{"formula": "Ge2Sr3", "sg": "P4/mbm, tetragonal", "xc": "DFT (r2SCAN)", "modulus of elasticity in shear [GPa]": 16.3, "Young's modulus of elasticity [GPa]": 41.9, "negative ratio of transverse to axial strain": 0.29, "crystallographic density D_x [g/cm³]": 4.20, "bulk modulus [GPa]": 32.1, "A^U": 2.6}